Calculated properties

compound & space group & case & functional & calculated band gap [eV] \\
\hline
Tl2NiPd3Se6 & P-3m1 & - & DFT-HSE06 & 0.5 \\
Ca2Ta2O7 & Fd-3m & at 2.5 GPa & DFT-HSE06 & 3.8 \\